DFT results

Calculations on Ti$_{3}$Ni$_{3}$GeSi$_{2}$ (P-6, hexagonal) with PW91 yield a unit-cell volume of 122.2 Å³ and a number of formula units Z of 1.
With GGA-PBEsol, we obtain for Sr$_{2}$HfSe$_{4}$ (P2$_{1}$/m, monoclinic) a unit-cell volume of 411.6 Å³ and a number of atoms in the cell of 14.
With HSE06, we obtain for K$_{5}$H$_{4}$F (R-3m, rhombohedral) a unit-cell volume (hexagonal axes, 30 atoms) of 658.2 Å³.
With r²SCAN, we obtain for Y$_{2}$ScRh$_{4}$Ge$_{3}$ (P-4m2, tetragonal) a unit-cell volume (10 atoms) of 180.8 Å³ and a volume per atom of 18.08 Å³.
With r²SCAN, we obtain for MgCuAs (P4/nmm, tetragonal) a unit-cell volume of 98.34 Å³ and a number of formula units Z of 2.
Calculations on Ag3PS4 (Pmn21) with PET-MAD-S 1.6 (machine-learned potential) yield a unit-cell volume of 340.6 Å³ and a number of formula units Z of 2.
Calculations on ScHfNiRh$_{5}$ (P4/mmm, tetragonal) with r²SCAN yield a unit-cell volume of 116.2 Å³ and a number of atoms in the cell of 8.
With r²SCAN, we obtain for La$_{10}$Ga$_{3}$Te$_{3}$ (P-62m, hexagonal) a unit-cell volume of 513.6 Å³, a number of atoms in the cell of 16 and a volume per atom of 32.10 Å³.
With HSE06, we obtain for YSbV$_{2}$O$_{8}$ (P2, monoclinic) a unit-cell volume of 179.5 Å³ and a number of atoms in the cell of 12.
Calculations on Au$_{8}$Ge (I4/mmm, tetragonal) with r²SCAN yield a unit-cell volume of 317.2 Å³ and a number of atoms in the cell of 18.
Calculations on Li2PdO3 (C2/m) with r²SCAN yield a unit-cell volume of 215.8 Å³ and a number of atoms in the cell of 24.
Calculations on hexagonal lanthanum bromide with revPBE+D3 yield a unit-cell volume of 243.1 Å³, a number of atoms in the cell of 8 and a volume per atom of 30.39 Å³.